Computed values

## CaMg2N2 in P-3m1, #164
PBEsol results
standard entropy at 298.15 K: 88.05 J/(mol K)